Computed values

tetragonal Fe₂O(PO₄) (space group I4₁md, No. 109) by r²SCAN+U → density 4.11 g/cm³, energy above competing phases 3 meV/atom; vs experiment: Fe2O(PO4) (Pnma): density 4.18 g/cm³ (single crystal, direct density measurement)
orthorhombic Au₃Cu₃Sn₂ (space group Amm2, No. 38), +3% shear strain between [010] and [100] by PET-OMat-S (machine-learned potential) → energy relative to the unstrained cell 0.637 meV/atom, shear stress 0.394 GPa